K<sub>6</sub>NbAs<sub>3</sub>O [P2<sub>1</sub>3], neutral potassium vacancy, Wyckoff 4a, (x, y, z) = (0.06, 0.06, 0.06), K-rich chemical potentials / r2SCAN+rVV10 / energy of formation with atoms fixed at their unrelaxed positions: 1.82 eV / change in total magnetic moment: 1 μB
SrPt4P6 [C2/c], neutral P vacancy, site 8f at 0.11 0.48 0.69, P-rich / r2SCAN / energy of formation with atoms fixed at their unrelaxed positions: 4.36 eV / change in total magnetic moment: 1 μB
SrSi<sub>2</sub>O<sub>5</sub> [Cmce], neutral oxygen vacancy, Wyckoff position 8f (0, 0.01, 0.76), in the O-rich limit / r2SCAN / energy of formation with atoms fixed at their unrelaxed positions: 6.10 eV / change in total magnetic moment: 0.0 μB
Y(SeO<sub>3</sub>)F [P2<sub>1</sub>/m], neutral oxygen vacancy, 2e site (0.08, 0.25, 0.48), under O-rich conditions / r2SCAN / energy of formation with atoms fixed at their unrelaxed positions: 3.33 eV / change in total magnetic moment: 0.0 μB
Co<sub>3</sub>NiSi<sub>8</sub> [Pm-3m], neutral cobalt vacancy, Co-rich conditions / r2SCAN / energy of formation with atoms fixed at their unrelaxed positions: 2.66 eV / change in total magnetic moment: 0.0 μB
ZrCo<sub>6</sub>Ge<sub>6</sub> [P6/mmm], neutral germanium vacancy, 2e site (0, 0, 0.34), under Ge-rich conditions / r2SCAN / energy of formation with atoms fixed at their unrelaxed positions: 2.48 eV / change in total magnetic moment: 0.3 μB
1T-HfSe2 [P-3m1], neutral Hf vacancy, Hf-rich / r2SCAN+rVV10 / energy of formation with atoms fixed at their unrelaxed positions: 8.10 eV
Y5Ge3C [P63/mcm], neutral C vacancy, C-rich / r2SCAN (remark: Another defect let the crystal relax to a form that is 5 meV per atom lower, so the crystal may be unstable, though in a metal so small a gain may come from the sampling of k-points) / energy of formation with atoms fixed at their unrelaxed positions: 0.34 eV
wurtsalt ZnZrN<sub>2</sub>, neutral nitrogen vacancy, Wyckoff position 1c at (2/3, 1/3, 0.19), N-rich limit / r2SCAN / energy of formation with atoms fixed at their unrelaxed positions: 3.60 eV
Ba2ScO4 [I4/mmm], neutral Ba vacancy, Ba-rich / r2SCAN / energy of formation with atoms fixed at their unrelaxed positions: 9.40 eV / change in total magnetic moment: 0.0 μB
Ti<sub>2</sub>Pd<sub>3</sub> [Cmcm], neutral titanium vacancy, Ti-rich conditions / r2SCAN / energy of formation with atoms fixed at their unrelaxed positions: 2.72 eV
Bi<sub>2</sub>O(SO<sub>4</sub>)<sub>2</sub> [P-1], neutral bismuth vacancy, Wyckoff position 2i (0.32, 0.7, 0.63), Bi-rich limit / r2SCAN / energy of formation with atoms fixed at their unrelaxed positions: 9.40 eV / change in total magnetic moment: 1 μB